Computed values

formula; symmetry; functional; result
LaInOSe₂; Aem2; hybrid DFT (HSE06); volume of the unit cell (20 atoms) 462.5 Å³
Hf₂ZrTiO₈; P4̄m2; DFT (PBE); "volume of the unit cell 132.8 Å³; number of formula units Z 1"
Ca2NF; I41/amd; DFT (PBEsol); "volume of the unit cell 240.2 Å³; number of formula units Z 4"
SeO₂; Pm; r2SCAN+rVV10; volume of the unit cell (Z = 26) 1209 Å³
RbLi2YF6; P2/c; DFT (r2SCAN); "volume of the unit cell 239.4 Å³; number of atoms in the cell 20; volume per atom 11.97 Å³"
TiGa₂; I4₁/amd; DFT (LDA); "volume of the unit cell 351.4 Å³; number of formula units Z 8; volume per atom 14.64 Å³"
Ga₃BP₄; I4̄2m; DFT (r2SCAN); "volume of the unit cell 568.2 Å³; number of atoms in the cell 32"
CdGeSb2Te4I2; P-3m1; DFT (r2SCAN); "volume of the unit cell (Z = 1) 342.8 Å³; volume per atom 34.28 Å³"
B2 CoAl; -; DFT (PBEsol); "volume of the unit cell 22.43 Å³; number of formula units Z 1; volume per atom 11.22 Å³"
BaUO₂Br₆; P2₁; DFT (r2SCAN); "volume of the unit cell 680.8 Å³; number of formula units Z 2"
BaHfH₆; C2/m; DFT (LDA); "volume of the unit cell 144.7 Å³; number of atoms in the cell 16"
KAgSe; P6̄m2; r2SCAN+rVV10; volume of the unit cell (3 atoms) 80.73 Å³
Ta₃TiC₄; Cmmm; DFT (PBE); "volume of the unit cell (Z = 2) 173.5 Å³; volume per atom 10.85 Å³"
La₄GeP₂Se; Cmmm; PET-OMat-S (machine-learned potential); "volume of the unit cell 460.0 Å³; number of formula units Z 2"
cubic perovskite SrFeO₃; -; vdW-DF; volume of the unit cell (Z = 1) 59.10 Å³
PS2; C2; r2SCAN+rVV10; volume of the unit cell (24 atoms) 552.5 Å³